{"formula": "Sc2Zn", "sg": "P6_3/mmc", "xc": "r²SCAN", "distance to the convex hull [meV/atom]": 33, "cohesive energy per atom [eV/atom]": 3.44, "density of states at the Fermi level [per eV per atom]": 0.28, "bare electronic specific heat coefficient γ [mJ/(mol K²)]": 1.98, "density ρ [g/cm^3]": 4.22}
{"formula": "Hf6Fe5Cu", "sg": "Immm", "xc": "r²SCAN", "distance to the convex hull [meV/atom]": 78, "cohesive energy per atom [eV/atom]": 5.57, "density of states at the Fermi level [per eV per atom]": 0.43, "bare electronic specific heat coefficient γ [mJ/(mol K²)]": 12.1, "density ρ [g/cm^3]": 12.48, "heat of formation with spin-orbit effects included [eV/atom]": -0.131}
{"formula": "TaWMo2", "sg": "Fm-3m", "xc": "r²SCAN", "distance to the convex hull [meV/atom]": 2, "cohesive energy per atom [eV/atom]": 6.94, "density of states at the Fermi level [per eV per atom]": 0.47, "bare electronic specific heat coefficient γ [mJ/(mol K²)]": 4.40, "density ρ [g/cm^3]": 14.3, "heat of formation with spin-orbit effects included [eV/atom]": -0.140}
{"formula": "MgIn4SnSe8", "sg": "R3m", "xc": "r2SCAN+rVV10", "distance to the convex hull [meV/atom]": 66, "cohesive energy per atom [eV/atom]": 3.38, "density of states at the Fermi level [per eV per atom]": 0.27, "bare electronic specific heat coefficient γ [mJ/(mol K²)]": 9.0, "density ρ [g/cm^3]": 5.44, "heat of formation with spin-orbit effects included [eV/atom]": -0.699}